Simulation summary

Crystal & Space group & System & Theory & Lowest optical phonon at the zone centre (negative if imaginary) [cm⁻¹] \\
\hline
AgCNS & No. 58 & +1.5% equibiaxial strain in (001) & DFT-PBEsol & 18.63 \\
BaIn2H2 & P-3m1 & - & DFT-PBEsol & 83.36 \\
Mo2Al3 & No. 83 & - & PET-MAD-S 1.6 (machine-learned potential) & 143.3 \\
NiCoAl & No. 63 & - & PET-OMat-S (machine-learned potential) & 74.07 \\